DFT results

compound  symmetry  method  reflectance (λ = 450 nm) [%]  reflectance (λ = 550 nm) [%]  reflectance (λ = 633 nm) [%]  reflectance (λ = 650 nm) [%]
HfTiSi  P-62m  r2SCAN  40  51  56  56